* CsGd2F7 (Cmmm, No. 65): r²SCAN total spin moment per formula unit 0.00 μB
* MnCdV2O7 (C2): LDA (remark: not the ground state) magnetic moment 5.00 μB per formula unit
* Cr2SbAsO6 (Pmc2_1, No. 26): r²SCAN net moment per formula unit 0.00 μB
* LiZn2AlS4 (Pmn2_1, No. 31): r²SCAN total magnetization per formula unit 0.00 μ_B